Simulation summary

SrCd$_{3}$Br$_{8}$ in R$\bar{3}$m was studied in r²SCAN+rVV10, where its energy above the convex hull equals 38 meV per atom, its cohesion energy equals 2.84 eV/atom and its mass density equals 4.80 g/cc.
Within r²SCAN, NaTlO$_{2}$ in R$\bar{3}$m is found to have an energy above the convex hull of 0.0 meV per atom, a cohesion energy of 3.42 eV/atom, a mass density of 8.02 g/cc and a formation enthalpy with spin-orbit coupling of -1.189 eV/atom.
Within r²SCAN, NpAm$_{6}$O$_{12}$ in R$\bar{3}$ is found to have an energy above the convex hull of 0.0 meV per atom, a cohesion energy of 6.06 eV/atom, a mass density of 10.89 g/cc and a formation enthalpy with spin-orbit coupling of -3.375 eV/atom.
TlMnBrCl$_{2}$ in P4/mmm was studied in r²SCAN+U+rVV10, where its energy above the convex hull equals 29 meV per atom, its mass density equals 5.18 g/cc and its formation enthalpy with spin-orbit coupling equals -1.304 eV/atom.
RhSBr in C2/m was studied in r²SCAN+rVV10, where its energy above the convex hull equals 27 meV per atom, its cohesion energy equals 4.04 eV/atom and its mass density equals 5.61 g/cc.
SmBi2O4Br in P4/mmm was studied in r²SCAN (remark: 4f levels left out), where its energy above the convex hull equals 0.0 meV per atom, its mass density equals 8.27 g/cc and its formation enthalpy with spin-orbit coupling equals -2.053 eV/atom.
Within r²SCAN, LiAlO$_{2}$ in P4$_{1}$2$_{1}$2 is found to have an energy above the convex hull of 11 meV per atom, a cohesion energy of 5.67 eV/atom and a mass density of 2.63 g/cc. As measured, it has a density of 2.55 g/cm³ (γ).
Within r²SCAN+rVV10, CsBiIn$_{2}$Br$_{6}$ in R3 is found to have an energy above the convex hull of 134 meV per atom, a cohesion energy of 2.74 eV/atom, a mass density of 4.38 g/cc and a formation enthalpy with spin-orbit coupling of -0.955 eV/atom.